Simulation summary

crystal & space group & case & method & remark & result \\
\hline
orthorhombic CsKLiI$_3$ & Cmcm, #63 & - & r2SCAN+rVV10 & - & m$_h$* along a 1.3 m_e; m*$_h$,b 3.2 m_e; effective mass of holes in the c direction 20 m_e \\
monoclinic La$_2$AgC$_2$ & C2/c, #15 & - & DFT-r2SCAN & - & ρ × λ (worst axis) 48.5 ×10⁻¹⁶ Ω m² \\
RbICl4 & I4/mcm & - & r2SCAN+rVV10 & - & electron DOS mass m$_{de}$ 2.5 m_e; N$_C$ (300 K) 1e+20 cm^-3; energy difference between the first and second conduction bands 0.04 eV; m$_h$* 26 m_e; hole density-of-states effective mass 21 m_e; N$_v$ at 300 K 2.4e+21 cm^-3 \\
monoclinic ZnRhF$_5$ & C2/c, #15 & oxygen incorporated on the fluorine sublattice (O$_{\mathrm{F}}$), site 4e at 0 0.12 0.25 & r2SCAN with HSE06 band edges & further charges may be stable & 300 K emission peak width (FWHM) for capture of a VBM hole by the -1 charge state 0.52 eV \\
triclinic BiZrO$_4$ & P-1, #2 & - & DFT-HSE06 & - & calculated minimum vertical gap between the valence and conduction bands 2.10 eV \\
Sc3SbO7 & C2221 & - & DFT-r2SCAN & - & average electronic dielectric constant 4.39 \\
amorphous Ge24Se76 & - & - & r2SCAN with HSE06's shift & a learned potential made the glass; this method failed a lab check: Tauc gap, between like materials & calculated band gap energy by the Tauc method 1.878 eV \\
Sc4O5 & I4/m & spin-orbit: if heavy & isotropic Eliashberg theory in r2SCAN & - & superconducting critical temperature T$_c$ from the isotropic Eliashberg equations 2.2 K \\
rhombohedral Lu$_6$MoO$_{12}$ & - & - & MACE-MPA-0+D3(BJ) (machine-learned potential) & - & bulk elastic modulus 156 GPa \\
tetragonal Rb$_4$V$_3$F$_{10}$ & I4/mmm, #139 & - & r2SCAN+U shifted to the HSE06 gap & - & n(0) 1.52; high-frequency dielectric constant ε$_∞$ 2.31; n at 589 nm 1.53; zero-frequency electronic birefringence Δn(0) 0.002; birefringence Δn at 589 nm 0.002; Abbe number 71 \\
rhombohedral Sc$_2$Zn$_{16}$Si & R3m, #160 & - & DFT-r2SCAN & - & D(E$_F$) 0.24 per eV per atom \\
hexagonal Rh$_6$Sn$_3$B$_2$Bi$_2$ & P-62m, #189 & - & DFT-r2SCAN & - & intraband plasma frequency 2.83 eV; rms electron group velocity at E$_F$ 3.61 ×10⁵ m/s; figure of merit ρ$_{0λ}$ 24.7 ×10⁻¹⁶ Ω m²; minimum plasma frequency 2.33 eV; max. plasma freq. 3.05 eV; resistivity–mean free path product along the best axis 22.0 ×10⁻¹⁶ Ω m² \\
monoclinic Al$_4$(P$_2$S$_6$)$_3$ & C2, #5 & - & r2SCAN+rVV10 & - & average electron effective mass 0.74 m_e \\
tetragonal Ag$_9$Zn$_2$Ga & P4/mmm, #123 & - & DFT-r2SCAN & - & number of 4p electrons per gallium atom in filled states 2.6; normalized first moment of the occupied Ga 4p projected density of states about E$_F$ -3.32 eV \\
trigonal AcCrUO$_6$ & P-31c, #163 & - & r2SCAN+U & - & energy above hull (E$_{hull}$) 8 meV atom⁻¹; volumetric mass density 7.50 g cm⁻³ \\
tetragonal Sc$_2$CoPtC & P4/mmm, #123 & - & DFT-r2SCAN & - & intraband plasma frequency 4.29 eV; rms electron group velocity at E$_F$ 4.94 ×10⁵ m/s; figure of merit ρ$_{0λ}$ 14.0 ×10⁻¹⁶ Ω m²; minimum plasma frequency 3.31 eV; max. plasma freq. 5.78 eV; resistivity–mean free path product along the best axis 8.14 ×10⁻¹⁶ Ω m² \\
CsHgTlCl6 & P312 & - & TASK & doubtful & hole effective mass m$_h$* harmonically averaged over directions 5.804 m_e \\
Rb2HgGeSe4 & I-4 & - & DFT-HSE06 & - & calculated E$_{gap}$ 1.90 eV \\
monoclinic Zr$_3$Co$_2$Ge$_4$ & C2/m, #12 & - & DFT-r2SCAN & - & V$_{zz}$(Co) 4.27 ×10²¹ V/m²; Co quadrupolar asymmetry parameter η$_Q$ 0.73; Co NQCC (absolute value) 43.4 MHz; frequency of the uppermost Co NQR line 8.77 MHz \\
monoclinic Na$_2$LiS$_3$ & Cm, #8 & - & DFT-r2SCAN & - & min. optical phonon freq. at Γ (imag. as negative) 61.53 cm^-1; ⟨ε$_∞$⟩ 3.792; n$_∞$ (orientational average) 1.947 \\
hexagonal BaPtP & P-6m2, #187 & - & DFT-r2SCAN & - & ε″ (interband, 0.5 eV) 0.02; ε″ (interband, 0.75 eV) 0.48; ε″ (interband, 1 eV) 1.8; ε″ (interband, 1.25 eV) 22; ε″ (interband, 1.5 eV) 25; ε″ (interband, 2 eV) 8.1 \\
Rb4Au2AsP & Amm2 & - & r2SCAN+rVV10 & - & electron effective mass along a 0.19 m_e; electron effective mass along [010] 0.55 m_e; c-axis electron effective mass 0.67 m_e \\
tetragonal ZrNb$_2$Al$_5$ & I4/mmm, #139 & - & DFT-r2SCAN & - & D(E$_F$) 0.39 per eV per atom \\
Zr3IrN & Cmcm & - & DFT-r2SCAN & - & volumetric mass density 9.41 g cm⁻³; decomposition energy ΔE$_d$ (compound minus competing phases) -16 meV atom⁻¹; cohesive energy of the solid 7.07 eV per atom; electronic density of states at the Fermi level N(E$_F$) 0.50 per eV per atom \\